* Ba4Si23 (Pm-3n): r²SCAN orbital-resolved DOS at EF for Ba 5d (eV⁻¹ per Ba atom) 1.03, orbital-resolved DOS at EF for Si 3p (eV⁻¹ per Si atom) 0.36
* N4I (Pna21): r²SCAN+rVV10 orbital-resolved DOS at EF for N 2p (eV⁻¹ per N atom) 0.00, orbital-resolved DOS at EF for I 5p (eV⁻¹ per I atom) 0.23
* Ca2Au8Zn3Ga (C222): r²SCAN orbital-resolved DOS at EF for Ca 3d (eV⁻¹ per Ca atom) 0.37, orbital-resolved DOS at EF for Au 5d (eV⁻¹ per Au atom) 0.067, orbital-resolved DOS at EF for Zn 3d (eV⁻¹ per Zn atom) 0.007, orbital-resolved DOS at EF for Ga 4s (eV⁻¹ per Ga atom) 0.12, orbital-resolved DOS at EF for Ga 4p (eV⁻¹ per Ga atom) 0.47
* TiTaWRu (P4mm): r²SCAN orbital-resolved DOS at EF for Ti 3d (eV⁻¹ per Ti atom) 0.34, orbital-resolved DOS at EF for Ta 5d (eV⁻¹ per Ta atom) 0.33, orbital-resolved DOS at EF for W 5d (eV⁻¹ per W atom) 0.78, orbital-resolved DOS at EF for Ru 4d (eV⁻¹ per Ru atom) 0.33
* LuB2C2 (P4/mbm): r²SCAN orbital-resolved DOS at EF for Lu 5d (eV⁻¹ per Lu atom) 0.42, orbital-resolved DOS at EF for Lu 4f (eV⁻¹ per Lu atom) 0.002, orbital-resolved DOS at EF for B 2p (eV⁻¹ per B atom) 0.084, orbital-resolved DOS at EF for C 2p (eV⁻¹ per C atom) 0.061
* La6FeTe2 (P-62m): r²SCAN+rVV10 orbital-resolved DOS at EF for La 5d (eV⁻¹ per La atom) 0.93, orbital-resolved DOS at EF for La 4f (eV⁻¹ per La atom) 0.10, orbital-resolved DOS at EF for Fe 3d (eV⁻¹ per Fe atom) 0.77, orbital-resolved DOS at EF for Te 5s (eV⁻¹ per Te atom) 0.009, orbital-resolved DOS at EF for Te 5p (eV⁻¹ per Te atom) 0.073
* Ca2ScPt7Si3 (I-4m2): r²SCAN orbital-resolved DOS at EF for Ca 3d (eV⁻¹ per Ca atom) 0.17, orbital-resolved DOS at EF for Sc 3d (eV⁻¹ per Sc atom) 0.15, orbital-resolved DOS at EF for Pt 5d (eV⁻¹ per Pt atom) 0.13, orbital-resolved DOS at EF for Si 3p (eV⁻¹ per Si atom) 0.38
* AgZnAl14 (Amm2): r²SCAN orbital-resolved DOS at EF for Ag 4d (eV⁻¹ per Ag atom) 0.083, orbital-resolved DOS at EF for Zn 3d (eV⁻¹ per Zn atom) 0.016, orbital-resolved DOS at EF for Al 3p (eV⁻¹ per Al atom) 0.23
* V3Ga2C (P4132): r²SCAN orbital-resolved DOS at EF for V 3d (eV⁻¹ per V atom) 0.82, orbital-resolved DOS at EF for Ga 4s (eV⁻¹ per Ga atom) 0.007, orbital-resolved DOS at EF for Ga 4p (eV⁻¹ per Ga atom) 0.071, orbital-resolved DOS at EF for C 2p (eV⁻¹ per C atom) 0.049
* Nb2RuPd (P4/mmm): r²SCAN orbital-resolved DOS at EF for Nb 4d (eV⁻¹ per Nb atom) 0.85, orbital-resolved DOS at EF for Ru 4d (eV⁻¹ per Ru atom) 0.48, orbital-resolved DOS at EF for Pd 4d (eV⁻¹ per Pd atom) 0.20
* ScTi3Sn2C2 (P3m1): r²SCAN orbital-resolved DOS at EF for Sc 3d (eV⁻¹ per Sc atom) 0.38, orbital-resolved DOS at EF for Ti 3d (eV⁻¹ per Ti atom) 0.69, orbital-resolved DOS at EF for Sn 5s (eV⁻¹ per Sn atom) 0.022, orbital-resolved DOS at EF for Sn 5p (eV⁻¹ per Sn atom) 0.19, orbital-resolved DOS at EF for C 2p (eV⁻¹ per C atom) 0.041
* Zr12In3Al (P4/mmm): r²SCAN orbital-resolved DOS at EF for Zr 4d (eV⁻¹ per Zr atom) 0.77, orbital-resolved DOS at EF for In 5s (eV⁻¹ per In atom) 0.013, orbital-resolved DOS at EF for In 5p (eV⁻¹ per In atom) 0.20, orbital-resolved DOS at EF for Al 3p (eV⁻¹ per Al atom) 0.19
* ScZr4P5 (I4/mmm): r²SCAN orbital-resolved DOS at EF for Sc 3d (eV⁻¹ per Sc atom) 0.46, orbital-resolved DOS at EF for Zr 4d (eV⁻¹ per Zr atom) 0.71, orbital-resolved DOS at EF for P 3p (eV⁻¹ per P atom) 0.11
* Ca2Pt5InAl2 (P4/mbm): r²SCAN orbital-resolved DOS at EF for Ca 3d (eV⁻¹ per Ca atom) 0.23, orbital-resolved DOS at EF for Pt 5d (eV⁻¹ per Pt atom) 0.22, orbital-resolved DOS at EF for In 5s (eV⁻¹ per In atom) 0.088, orbital-resolved DOS at EF for In 5p (eV⁻¹ per In atom) 0.30, orbital-resolved DOS at EF for Al 3p (eV⁻¹ per Al atom) 0.24
* La2Zn5Si3 (P4mm): r²SCAN orbital-resolved DOS at EF for La 5d (eV⁻¹ per La atom) 0.39, orbital-resolved DOS at EF for La 4f (eV⁻¹ per La atom) 0.091, orbital-resolved DOS at EF for Zn 3d (eV⁻¹ per Zn atom) 0.006, orbital-resolved DOS at EF for Si 3p (eV⁻¹ per Si atom) 0.092
* tetragonal TiIr: r²SCAN orbital-resolved DOS at EF for Ti 3d (eV⁻¹ per Ti atom) 1.26, orbital-resolved DOS at EF for Ir 5d (eV⁻¹ per Ir atom) 0.37
* Nb5Ru6In (P2/m): r²SCAN orbital-resolved DOS at EF for Nb 4d (eV⁻¹ per Nb atom) 0.89, orbital-resolved DOS at EF for Ru 4d (eV⁻¹ per Ru atom) 0.72, orbital-resolved DOS at EF for In 5s (eV⁻¹ per In atom) 0.027, orbital-resolved DOS at EF for In 5p (eV⁻¹ per In atom) 0.25
* Sr2FeMoO6 (C2/m): r²SCAN+U orbital-resolved DOS at EF for Sr 4d (eV⁻¹ per Sr atom) 0.014, orbital-resolved DOS at EF for Fe 3d (eV⁻¹ per Fe atom) 0.22, orbital-resolved DOS at EF for Mo 4d (eV⁻¹ per Mo atom) 0.46, orbital-resolved DOS at EF for O 2p (eV⁻¹ per O atom) 0.050
* PuPd (Pnma): r²SCAN orbital-resolved DOS at EF for Pu 6d (eV⁻¹ per Pu atom) 0.69, orbital-resolved DOS at EF for Pu 5f (eV⁻¹ per Pu atom) 1.33, orbital-resolved DOS at EF for Pd 4d (eV⁻¹ per Pd atom) 0.13
* Mg2Ag3Al (Cmcm): r²SCAN orbital-resolved DOS at EF for Ag 4d (eV⁻¹ per Ag atom) 0.036, orbital-resolved DOS at EF for Al 3p (eV⁻¹ per Al atom) 0.40
* ScMg3In (R3m): r²SCAN orbital-resolved DOS at EF for Sc 3d (eV⁻¹ per Sc atom) 1.69, orbital-resolved DOS at EF for In 5s (eV⁻¹ per In atom) 0.020, orbital-resolved DOS at EF for In 5p (eV⁻¹ per In atom) 0.46
* Ta5Nb2V (Pbam): r²SCAN orbital-resolved DOS at EF for Ta 5d (eV⁻¹ per Ta atom) 1.01, orbital-resolved DOS at EF for Nb 4d (eV⁻¹ per Nb atom) 0.94, orbital-resolved DOS at EF for V 3d (eV⁻¹ per V atom) 0.98
* Zr3Au2Zn (P4/mmm): r²SCAN orbital-resolved DOS at EF for Zr 4d (eV⁻¹ per Zr atom) 0.91, orbital-resolved DOS at EF for Au 5d (eV⁻¹ per Au atom) 0.12, orbital-resolved DOS at EF for Zn 3d (eV⁻¹ per Zn atom) 0.007
* CuZn6Ga2 (Immm): r²SCAN orbital-resolved DOS at EF for Cu 3d (eV⁻¹ per Cu atom) 0.049, orbital-resolved DOS at EF for Zn 3d (eV⁻¹ per Zn atom) 0.011, orbital-resolved DOS at EF for Ga 4s (eV⁻¹ per Ga atom) 0.053, orbital-resolved DOS at EF for Ga 4p (eV⁻¹ per Ga atom) 0.57